{"compound": "AuSe2Br6", "space_group": "P-1", "method": "r²SCAN+rVV10", "cell volume (Z = 1) [Å³]": 276.2}
{"compound": "Hf3N4Zr", "space_group": "#194", "method": "r²SCAN", "unit cell volume [Å³]": 187.7, "number of formula units Z": 2}